First-principles data

Within r²SCAN, MgZnPbSnS4 in P2/m, no. 10 (uniaxial [010] strain of +2.4%) is found to have a lowest q = 0 optical phonon frequency ν_opt (minus sign if imaginary) of -52.39 1/cm. NaV2O4 in C2/c, no. 15 was studied in r2SCAN+U shifted to the HSE06 gap, where its b-axis refractive index at 589 nm equals 1.88, its 589 nm refractive index for polarization 29° off the c-axis equals 2.56 and its refractive index at 589 nm in a direction 14° from the a axis equals 2.12. Within r²SCAN, NiPdGe2 in P2_1/m, no. 11 is found to have a Drude plasma frequency of 4.93 eV, a square root of the mean-square Fermi velocity of 6.17 ×10⁵ m/s, a product of electrical resistivity ρ and carrier mean free path λ of 13.9 ×10⁻¹⁶ Ω m², an ω_p,min of 4.56 eV, a maximum plasma frequency of 5.34 eV and a ρ_0λ along the best axis of 12.6 ×10⁻¹⁶ Ω m². Ba2SiS4 in P2_1/m, no. 11 (for T = 300 K) was studied in r2SCAN+rVV10, where its upper cut-off frequency enclosing 50% of the integrated spectral thermal conductivity κ(ω) for 100 nm grains equals 41 1/cm and its upper cut-off frequency enclosing 90% of the integrated spectral thermal conductivity κ(ω) for 100 nm grains equals 159 1/cm. Within r²SCAN, GaAlS2Se in Cm (+2.4% uniaxial strain along [010], other dimensions held) is found to have a computed minimum direct band gap of 2.465 eV. Within r2SCAN+U, La3Al2VO9 in C2/m, no. 12 (remark: has imaginary modes; without LO-TO splitting) is found to have a highest phonon wavenumber at q = 0 (without LO–TO splitting) of 803 1/cm. K3Na3CuBr8 in C2/m, no. 12 was studied in r2SCAN+U+rVV10, where its magnetic moment per atom equals 0.00 μB/atom. a NaMn3AlO8(0001) slab in R-3m, no. 166 was studied in r²SCAN, where its surface IP equals 5.49 eV. LuAsSb in P4/nmm, no. 129 was studied in r²SCAN (remark: doubtful), where its D(E) averaged from about 0.2 eV below to about 0.2 eV above E_F equals 0.633 states/eV per atom. a Ca2MgSi2O7(10-1) slab in P2_1/c, no. 14 (terminated by half a layer of O over Ca, half a layer of O and Mg, from the bulk band edges) was studied in r²SCAN, where its conduction band minimum below the vacuum level equals 0.37 eV. SeO2 in Fdd2, no. 43 was studied in SOGGA, where its lowest q = 0 optical phonon frequency ν_opt (minus sign if imaginary) equals 60.70 1/cm. Within HSE06 + spin-orbit coupling, holes in ZrNb3O6 in R-3 is found to have a maximum PF/τ at 300 K of 7.1 ×10¹⁰ W/(m K² s), a maximum PF/τ at 600 K of 13 ×10¹⁰ W/(m K² s) and a maximum PF/τ at 900 K of 14 ×10¹⁰ W/(m K² s).